Mg₂ScPN₄ [Pmn2₁] was studied in DFT-r2SCAN, where its bulk modulus equals 154 GPa.